Formula & Symmetry & Method & Result \\
\hline
Ti$_{3}$ScO$_{6}$ & C2 & r2SCAN+U & volume of the unit cell 460.4 Å³; number of atoms in the cell 40 \\
AgSrBa & I4mm & PBEsol & unit cell volume 227.0 Å³; number of formula units Z 2; volume per atom 37.84 Å³ \\
lithium aluminum selenide (LiAlSe2) & R-3m & r2SCAN & volume of the conventional unit cell (hexagonal axes, Z = 3) 224.1 Å³ \\
NaBeAs & P63/mmc & LDA & cell volume V (6 atoms) 106.7 Å³ \\
TaCl$_{3}$ & C2/m & PET-MAD (a learned potential that was trained on r2SCAN), at its own relaxed structure and not DFT's & unit cell volume 384.0 Å³; number of formula units Z 4 \\
Au$_{2}$YAl & Fm$\bar{3}$m & r2SCAN & unit cell volume (16 atoms) 313.8 Å³ \\
LiLu4AlSe8 & F-43m & PBEsol & cell volume V 1410 Å³; number of atoms in the cell 56 \\
RaCeN2 & P63/mmc & r2SCAN & unit cell volume 154.2 Å³; number of atoms in the cell 8; volume per atom 19.27 Å³ \\
Bi$_{4}$Li$_{2}$K$_{3}$ & I4/mmm & r2SCAN+rVV10 & cell volume V 523.8 Å³; number of formula units Z 2 \\
CeBa$_{2}$Br$_{8}$ & C2/m & r2SCAN+rVV10 & conventional cell volume 869.0 Å³; number of formula units Z 2 \\
Bi$_{2}$CdHf$_{6}$ & P$\bar{6}$2m & HSEsol & unit cell volume 199.0 Å³; number of formula units Z 1; volume per atom 22.12 Å³ \\
Sn$_{2}$SiGeO$_{8}$ & I$\bar{4}$ & rigid-ion Morse (force field) & cell volume (24 atoms) 251.8 Å³; volume per atom 10.49 Å³ \\
γ′-AlPt$_{3}$ & - & PBEsol & volume of the unit cell (4 atoms) 57.95 Å³; volume per atom 14.49 Å³ \\
ZrWTe8 & P422 & PET-OMat-S (machine-learned potential) & unit cell volume (Z = 1) 303.5 Å³ \\
Ni$_{3}$GeS$_{4}$ & Pmm2 & PET-OMat-S (machine-learned potential) & unit cell volume (8 atoms) 136.7 Å³; volume per atom 17.08 Å³ \\
CuAu-ordered InGaSb2 & P-4m2 & LDA & cell volume V 124.0 Å³; number of atoms in the cell 4 \\
TiSiO$_{4}$ & Cmmm & N12 & cell volume V (12 atoms) 107.2 Å³; volume per atom 8.931 Å³ \\
pseudobrookite TiSc$_{2}$O$_{5}$ & - & r2SCAN & unit cell volume (32 atoms) 402.6 Å³ \\
Ca$_{3}$C$_{3}$Se & P3m1 & r2SCAN & volume of the unit cell 145.0 Å³; number of atoms in the cell 7; volume per atom 20.71 Å³ \\
Be$_{2}$HgCdTe$_{4}$ & P3m1 & PET-MAD-S 1.6 (machine-learned potential) & cell volume V 230.3 Å³; number of formula units Z 1 \\
Pb$_{8}$SSe$_{4}$Te$_{3}$ & P3m1 & PBE & cell volume 633.5 Å³; number of atoms in the cell 16 \\
HoSH & P$\bar{6}$m2 & PET-OMat-S (machine-learned potential) & cell volume (Z = 1) 44.79 Å³; volume per atom 14.93 Å³ \\
Ag$_{2}$GeS$_{3}$ & Pnnm & r2SCAN+rVV10 & unit cell volume (Z = 4) 519.1 Å³; volume per atom 21.63 Å³ \\
Hg$_{2}$CsF$_{3}$ & P4/mmm & r2SCAN & unit cell volume 137.7 Å³; number of atoms in the cell 6 \\
Al$_{5}$AuNi$_{2}$ & P2 & SevenNet-l3i5 (machine-learned potential) & unit-cell volume (Z = 1) 113.9 Å³ \\
Hg$_{2}$MgO$_{3}$ & P$\bar{3}$m1 & PET-MAD-S 1.6 (machine-learned potential) & cell volume (Z = 1) 75.78 Å³ \\
SnSr$_{3}$OSe$_{4}$ & Pnma & r2SCAN & volume of the conventional unit cell (36 atoms) 996.8 Å³; volume per atom 27.69 Å³ \\
In$_{3}$Ga$_{5}$As$_{8}$ & P3m1 & r2SCAN+rVV10 & unit-cell volume 393.2 Å³; number of formula units Z 1 \\
YSc4Ga2N7 & Cm & PBEsol & unit-cell volume 318.0 Å³; number of atoms in the cell 28 \\
PtRbCsC$_{2}$ & P$\bar{3}$m1 & r2SCAN+rVV10 & volume of the conventional unit cell (Z = 2) 271.4 Å³; volume per atom 27.14 Å³ \\
Cu$_{3}$MoS$_{4}$ & Ima2 & PBEsol & unit cell volume (32 atoms) 566.9 Å³ \\
Pt$_{2}$CoFe$_{2}$ & I4mm & PBEsol & unit-cell volume 128.5 Å³; number of formula units Z 2; volume per atom 12.85 Å³ \\